DFT results

At the hybrid DFT (HSE06) level, Tl4CdV5O15Cl (P4) shows a calculated least direct gap of 2.91 eV, a calculated band gap with spin-orbit coupling of 2.89 eV and a calculated least direct gap with spin-orbit coupling of 2.89 eV.

According to DFT (r2SCAN), Y2Pd2In (Immm) has a mean Bader charge (Y) of 1.65 e, a mean Bader charge (Pd) of -1.37 e and a mean Bader charge (In) of -0.57 e.

At the DFT (r2SCAN) level, HfZr2Rh6Ga3 (#71) shows a density of states within about 0.4 eV of the Fermi level of 0.290 states/eV per atom, a highest zone-centre vibration of the computed cell of 225.2 cm⁻¹ and an energy of mixing from HfRh2Ga and ZrRh2Ga in the I4/mmm structure of -0.135 meV/atom.

At the hybrid DFT (HSE06) level, K2Se5(010) (#12) (12.4 Å film) shows a surface energy of 0.23 J/m2.

At the DFT (r2SCAN) level, V6MnIn (Pm-3) (remark: metallic, and in good metals electrons carry most of the heat) shows a bulk over shear modulus of 1.81, a longitudinal sound speed of 6.23 km/s, a transverse sound speed of 3.51 km/s, a mean sound speed of 3.91 km/s, a Debye temperature of 481 K and a minimum lattice thermal conductivity of 1.3 W/(m K).

At the DFT (r2SCAN) level, Y8As3PS3 (#166) shows an interband ε2 (0.5 eV) of 40, an interband ε2 (0.75 eV) of 18, an interband ε2 (1 eV) of 17, an interband ε2 (1.25 eV) of 11, an interband ε2 (1.5 eV) of 6.9 and an interband ε2 (2 eV) of 3.5.

At the DFT (r2SCAN) level, the (001) surface of Ca3Au2Bi2 (Immm) shows a surface energy of 0.42 J/m2.

According to DFT (r2SCAN), HfTi4N4(101) (#87) (terminated by Ti over N and Ti) has a tensile surface stress averaged over directions of 0.4 N/m.

According to DFT (r2SCAN), LiYPdSi (#216) has a volume of 16.6 Å³/atom.

At the DFT (r2SCAN) level, MgRhGe (P4/nmm) shows a states at the Fermi level per eV per atom of its element (Rh 4d) of 0.42, a states at the Fermi level per eV per atom of its element (Ge 4s) of 0.062 and a states at the Fermi level per eV per atom of its element (Ge 4p) of 0.47.

According to DFT (r2SCAN), Zr2Cu3AuAl2 (P3m1) has an interband ε2 (3 eV) of 14 and an interband ε2 (5 eV) of 11.

According to DFT (r2SCAN), BaSr2IrO5 (#71) has a mean Bader charge (Ba) of 1.56 e, a mean Bader charge (Sr) of 1.55 e, a mean Bader charge (Ir) of 1.69 e and a mean Bader charge (O) of -1.27 e.

According to r2SCAN+U, K2Fe2VO5(PO4) (#12) has a shear modulus of 24 GPa and a Young's modulus of 60 GPa.

According to DFT-PBEsol, ScPt5Si (P4/mmm) has a phonon-limited resistivity at 300 K of 11.3 μΩ cm.

According to DFT (r2SCAN), inverse spinel Zn2SnO4 (#74) has a rms displacement along one axis at 0 K (Zn) of 0.041 Å, a rms displacement along one axis at 0 K (Sn) of 0.031 Å and a rms displacement along one axis at 0 K (O) of 0.053 Å.

According to DFT (r2SCAN), KFePt3O8 (#8) has a hole mass (along b) of 2.1 m_e.

At the PET-OMat-S (machine-learned potential) level, Mg2Hg5Te7 (#160) shows an elastic constant C44 of 12.16 GPa, a Poisson's ratio (Hill average) of 0.312, a longitudinal speed of sound in a polycrystal of 2.861 km/s, a transverse speed of sound in a polycrystal of 1.496 km/s and an elastic Debye temperature of 150.4 K.

At the r2SCAN+rVV10 with HSE06 band edges level, a vacancy on the Se sublattice (V_Se) in YBiSe3 (#11) (site 2e at 0.75 0.25 -0.02, in the growth that favours it most) (remark: further charges may be stable) shows a formation energy with Fermi level at valence band top (charge +2) of -0.42 eV, a formation energy with Fermi level at valence band top (charge +1) of 0.39 eV, a formation energy with Fermi level at valence band top (charge 0) of 0.93 eV, a formation energy with Fermi level at valence band top (charge -1) of 2.45 eV and a formation energy with Fermi level at valence band top (charge -2) of 3.57 eV.

At the hybrid DFT (HSE06) level, AgMg3(CO3)4 (#5) shows a sizes of the largest moments within atomic spheres (Ag) of 0.49 μB.

At the DFT-PBEsol level, Ga4GeSb2Se (I-42m) shows a lowest optical phonon at the zone centre (negative if imaginary) of 54.65 cm⁻¹.

At the vdW-DF3-opt2 level, orthorhombic Sb2Se3 (#62) shows a lattice constant a of 11.856 Å, a lattice constant b of 4.022 Å and a lattice constant c of 11.460 Å. In the lab, Sb2Se3 (Pnma) shows a = 11.68 Å (300 K, on the paper's own axes).

According to DFT (r2SCAN), Ti6Sb2O (#164) has an energy of formation of -0.99 eV/atom.

According to r2SCAN+U, NaTaVO5 (#15) has a sizes of spin moments (with spin-orbit coupling, V) of 0.72 μB.

At the DFT (r2SCAN) level, Pt3AuZn6 (#11) shows a nearest neighbours (Pt–Zn) of 2.61 Å, a nearest neighbours (Zn–Zn) of 2.64 Å and a nearest neighbours (Au–Zn) of 2.65 Å.

At the DFT (r2SCAN) level, PuRu2 (Fd-3m) shows a reflectance (450 nm) of 61 %, a reflectance (550 nm) of 66 %, a reflectance (633 nm) of 65 % and a reflectance (650 nm) of 65 %.

According to r2SCAN with HSE06 band edges, Ag on Mg's site in AgMgGaF6 (P-31c) (in the growth that favours it most) (remark: further charges may be stable) has a formation energy with Fermi level at valence band top (charge 0) of 0.47 eV, a formation energy with Fermi level at valence band top (charge -1) of 2.13 eV and a formation energy with Fermi level at valence band top (charge -3) of 11.10 eV.

According to DFT (r2SCAN), Hf3VP4 (#156) has a lowest optical phonon at the zone centre (negative if imaginary) of 85.73 cm⁻¹.

At the DFT (r2SCAN) level, Gd5O4(TeO3)2Cl3 (#12) shows a field gradient Vzz (Te) of -49.0 ×10²¹ V/m² and a field gradient's asymmetry (Te) of 0.16.

According to hybrid DFT (HSE06), ErCuW2O8 (P-1) (remark: 4f levels left out) has a calculated band gap of 2.55 eV.

According to DFT-PBEsol, NbZn2Ga (#123) (-1.5% uniaxial strain along [100]) has a lowest optical phonon at the zone centre (negative if imaginary) of 148.2 cm⁻¹.

At the r2SCAN+U level, Ca4ZnFe3Si8O24 (P2) shows a net moment of 0.10 μB/atom.

According to DFT (r2SCAN), FrAuH3 (I4/mmm) has a field gradient Vzz (Fr) of 1.82 ×10²¹ V/m² and a field gradient's asymmetry (Fr) of 0.00.